DFT results

compound  symmetry  functional  magnetic polarization J (spin only) [T]
Hf3CoS6  R-3  r²SCAN with spin–orbit coupling  0.11
Fe10YLa  Pmmm  r²SCAN with spin–orbit coupling  1.55
MoPt9Sn2  P4/mmm  r²SCAN with spin–orbit coupling  0.09
MoGaMnO6  P42nm  r²SCAN with spin–orbit coupling  0.51
Pt2NiCr  P4/mmm  r²SCAN with spin–orbit coupling  0.84
CuCoZrHf  F-43m  r²SCAN with spin–orbit coupling  0.07
PtIrFeNb  I-4m2  r²SCAN with spin–orbit coupling  0.56
IrFe3  P4/mmm  r²SCAN with spin–orbit coupling  2.18
ZnNiCo2N  P4/mmm  r²SCAN with spin–orbit coupling  0.69
ScNbFe  Amm2  r²SCAN with spin–orbit coupling  0.25
Ga5MnV  Cmmm  r²SCAN with spin–orbit coupling  0.33
RhPd9Cu2  P4/mmm  r²SCAN with spin–orbit coupling  0.29
Ni4MnLa  P-6m2  r²SCAN with spin–orbit coupling  0.65
In2PdCo  P4/mmm  r²SCAN with spin–orbit coupling  0.23
CoMnZrSi2  I-4m2  r²SCAN with spin–orbit coupling  0.73